At the PBEsol+DMFT on the frontier bands at 600 K, paramagnetic level, La2CuGaO6 in P21/c (kelvin: 600) shows a band gap in the paramagnetic state (frontier-band DMFT) of 1.8 eV, a long-lived local moment along one axis from paramagnetic DMFT on the frontier bands of 2 Bohr magnetons and an instantaneous local magnetic moment along one axis from DMFT on the frontier bands of 1.98 Bohr magnetons.
At the PBEsol+DMFT on the frontier bands at 600 K, paramagnetic level, Rb2MnO4 in C2/m (kelvin: 600) shows a band gap in the paramagnetic state (frontier-band DMFT) of 4.4 eV, a long-lived local moment along one axis from paramagnetic DMFT on the frontier bands of 1 Bohr magnetons and an instantaneous local magnetic moment along one axis from DMFT on the frontier bands of 1 Bohr magnetons.
At the PBEsol+DMFT on the frontier bands at 600 K, paramagnetic level, RbTiCl3 in Pm-3m (kelvin: 600) shows a band gap in the paramagnetic state (frontier-band DMFT) of 2.5 eV, a long-lived local moment along one axis from paramagnetic DMFT on the frontier bands of 2 Bohr magnetons and an instantaneous local magnetic moment along one axis from DMFT on the frontier bands of 1.99 Bohr magnetons.
At the PBEsol+DMFT on the frontier bands at 600 K, paramagnetic level, TiCl3 in P-1 (kelvin: 600) shows a band gap in the paramagnetic state (frontier-band DMFT) of 3.0 eV, a long-lived local moment along one axis from paramagnetic DMFT on the frontier bands of 1 Bohr magnetons and an instantaneous local magnetic moment along one axis from DMFT on the frontier bands of 1 Bohr magnetons.
According to PBEsol+DMFT on the frontier bands at 600 K, paramagnetic, Cs2AgMoCl6 in Fm-3m (kelvin: 600) has a band gap in the paramagnetic state (frontier-band DMFT) of 4.4 eV, a long-lived local moment along one axis from paramagnetic DMFT on the frontier bands of 3 Bohr magnetons and an instantaneous local magnetic moment along one axis from DMFT on the frontier bands of 3 Bohr magnetons.